{"formula": "monoclinic La4FeCuCo2Ge8", "sg": "Cm", "case": "-1.5% (001) biaxial strain", "xc": "PET-OMAD-S (machine-learned potential)", "volume [Å³/atom]": 18.6}
{"formula": "tetragonal Ta3Ir4Al", "sg": "P4/mmm", "xc": "DFT (r2SCAN)", "nearest neighbours (Ir–Al) [Å]": 2.59, "nearest neighbours (Ta–Ir) [Å]": 2.79}